{"compound": "As2CrO6", "space_group": "P-31m", "method": "MACE-MPA-0 (machine-learned potential)", "volume of the unit cell (Z = 1) [Å³]": 99.04}
{"compound": "Ga2AlN3", "space_group": "Imm2", "method": "DFT (PBE)", "unit cell volume [Å³]": 136.6, "number of atoms in the cell": 12}